First-principles data

| Formula | Symmetry | System | Theory | Mean outward relaxation of the nearest neighbours around the defect [Å] | Greatest distance moved by any host atom [Å] |
|---|---|---|---|---|---|
| TiAl7 | C2/m | neutral Al vacancy (site 2 of 4), 32-atom cell | PBEsol | -0.037 | 0.082 |
| La$_{3}$Pt$_{4}$Zn$_{4}$ | C2/m | neutral La on the Pt site (LaPt) (next to 2 Zn), supercell of 33 atoms | r2SCAN | 0.381 | 0.633 |